{"compound": "YCuPdIn", "space_group": "F-43m", "method": "PBEsol", "Debye temperature derived from elastic moduli [K]": 234.8}
{"compound": "TaB2 (tantalum diboride)", "space_group": "Pmmn, No. 59", "expt.": "TaB2 (P6/mmm): Debye temperature = 545 K", "method": "PBEsol", "Debye temperature derived from elastic moduli [K]": 576.4}
{"compound": "CePt4", "space_group": "I4/mmm, No. 139", "method": "PBEsol", "Debye temperature derived from elastic moduli [K]": 172.1}
{"compound": "CoRu7", "space_group": "Fm-3m, No. 225", "method": "PBEsol", "remark": "doubtful", "Debye temperature derived from elastic moduli [K]": 575.5}
{"compound": "Co3NiRh", "space_group": "Imm2, No. 44", "method": "MACE-MPA-0 (machine-learned potential)", "Debye temperature derived from elastic moduli [K]": 497.5}
{"compound": "Ge3La3Ru2", "space_group": "C2/m, No. 12", "method": "PBEsol", "Debye temperature derived from elastic moduli [K]": 248.0}
{"compound": "BiNa2SbSe4", "space_group": "P2/m, No. 10", "method": "PBEsol", "Debye temperature derived from elastic moduli [K]": 225.3}
{"compound": "CoH6RbZn", "space_group": "P312, No. 149", "method": "r2SCAN", "Debye temperature derived from elastic moduli [K]": 347.5}